First-principles data

PBE gives Ta<sub>3</sub>SbO<sub>10</sub> [Pm, monoclinic] a volume of the unit cell of 198.0 Å³, a number of atoms in the cell of 14 and a volume per atom of 14.14 Å³. r²SCAN predicts that Co<sub>2</sub>BeAl [Fm-3m, cubic] has a unit cell volume of 160.0 Å³, a number of formula units Z of 4 and a volume per atom of 10.00 Å³. r²SCAN+U predicts that AgCoScCl<sub>6</sub> [P-31c, trigonal] has a unit cell volume of 416.3 Å³ and a number of atoms in the cell of 18. r²SCAN predicts that Sr<sub>2</sub>Ni<sub>2</sub>In [Immm, orthorhombic] has a unit cell volume of 237.2 Å³ and a number of formula units Z of 2.